DFT results

Mn1 Se4 Ti1 in P2/m, monoclinic
functional: r²SCAN+rVV10
cell volume per atom: 21.6 A^3/atom

Hf4 In1 Te8 in R-3m, rhombohedral
functional: r²SCAN+rVV10
L* (CIELAB colour): 67
colour parameter a*: 3
CIE 1976 b* coordinate: 13
CIELAB chroma C*: 14

Mg1 O8 Ru2 Sr1 in P-3m1, trigonal
functional: r²SCAN
convex hull distance ΔE_hull: 129 meV atom⁻¹
cohesion energy: 4.85 eV/atom
mass density: 3.87 g/cm3

Cd4 O5 Tl1 in R-3m, rhombohedral
functional: r²SCAN
enthalpy of formation: -1.08 eV/atom

C1 N2 Ti2 V1 in I4/mmm, tetragonal, non-spin-polarized
functional: r²SCAN
cell volume per atom: 9.3 A^3/atom

ordered In0.875Al0.125As in Pmmm, orthorhombic
functional: PET-MAD-S 1.6 (machine-learned potential)
cell volume per atom: 22.4 A^3/atom

Hf4InAlN2 in P-6m2
functional: r²SCAN
⟨ε2^inter⟩ (800–2500 nm): 23

N14 Si10 Sn1 in P2_1/m, monoclinic, temperature: 300
functional: r²SCAN
mean κ_lat at 300 K with no phonon–isotope scattering (r2SCAN phonon BTE): 43.74 W/(m K)
r2SCAN BTE 4ph share of heat-carrying phonon scattering at T = 300 K: 3.1 %
r2SCAN BTE mean free path Λ50 at 50% thermal conductivity accumulation at 300 K: 66.6 nm

amorphous tin silicon zinc oxide (Sn0.8Si0.12Zn0.08O1.92)
functional: r²SCAN+rVV10
remark: a learned potential made the glass
ρ: 6.03 g/cm3

Ti3Cu3O in Fd-3m
functional: r²SCAN
calculated bandgap: 0.00 eV

NaTeF5 in Pnma
functional: r²SCAN
convex hull distance ΔE_hull: 0.0 meV atom⁻¹
cohesion energy: 3.62 eV/atom
mass density: 3.83 g/cm3
heat of formation with spin-orbit effects included: -2.508 eV/atom

Cr6 Mo1 V5 in Cmmm, orthorhombic
functional: r²SCAN
calculated bandgap: 0.00 eV

gray As in R-3m
functional: HSE06 + SOC
intrinsic thermopower at 300 K: 9 μV/K
intrinsic thermopower at 600 K: 15 μV/K
intrinsic thermopower at 900 K: 14 μV/K

β-Ca2SiO4 in P21/c, Si vacancy
functional: r²SCAN with HSE06 band edges
remark: further charges may be stable
E(-2/-3) - E_VBM: 3.14 eV
E_CBM - E(-2/-3): 3.50 eV
E(-3/-4) - E_VBM: 3.25 eV
E_CBM - E(-3/-4): 3.39 eV

Al2 O9 Y4 in P2_1/c, monoclinic, mobile electrons
functional: HSE06 + SOC
absolute Seebeck coefficient S(T = 300 K) at doping level N = 1e+18 cm⁻³: -398 μV/K
absolute Seebeck coefficient S(T = 300 K) at doping level N = 1e+19 cm⁻³: -208 μV/K
absolute Seebeck coefficient S(T = 300 K) at doping level N = 1e+20 cm⁻³: -66 μV/K

ordered Mg0.5Zn0.5O in P3m1, trigonal, H interstitial defect (H_i)
functional: HSE
E(+1/0) - E_VBM: 3.46 eV
E_CBM - E(+1/0): 0.08 eV